Mg2Mn3O8 (C2/m), at 300 K by r2SCAN+U → lattice thermal conductivity 18 W/(m K), isotopically pure lattice thermal conductivity 18 W/(m K), lattice thermal conductivity in 100 nm grains 11 W/(m K), lattice thermal diffusivity 6.3 mm²/s, isochoric heat capacity 2.89 MJ/(m³ K), heat capacity weighted anharmonic linewidth percent of frequency 1.1
TiFeRhSn (F-43m) by r2SCAN meta-GGA → absorption of a small sphere in water (400 to 700 nm) 11 μm²/μm³, absorption of a small sphere in water (700 to 1350 nm) 4.7 μm²/μm³
Li2CdGeO4 (Pmn21) by r2SCAN meta-GGA → largest Pockels coefficient 1.59 pm/V, largest n3r 9.68 pm/V, largest n3r over the permittivity along the field 1.25 pm/V
UNi5 (F-43m), +3% biaxial strain in the (001) plane by LDA+SOC → volume 12.3 Å³ per atom
ordered SnSe0.25Te0.75 (P2/c), neutral point defect Va_Te (site 3 of 3), relative to the pure elements, supercell of 32 atoms by PET-OMAD-S (machine-learned potential) → formation energy 1.80 eV
α-W(110) deposited on OsAl2(001), coincidence cell 2 by r2SCAN+rVV10 → shortest distance across 2.59 Å, interface dipole 1.72 eV
CeCo2Ge2 (I4/mmm), (001) surface, Ce termination above Ge and, on the other side, Ge termination above 2 Co by r2SCAN meta-GGA → mean surface energy 1.35 J/m², mean tensile surface stress averaged over directions 0.7 N/m
TlAg2IrCl6 (R-3) by r2SCAN+rVV10 → field gradient Vzz (Tl) -10.9 ×10²¹ V/m², field gradient's asymmetry (Tl) 0.00, field gradient Vzz (Ag) 4.36 ×10²¹ V/m², field gradient's asymmetry (Ag) 0.00, field gradient Vzz (Cl) 16.3 ×10²¹ V/m², field gradient's asymmetry (Cl) 0.14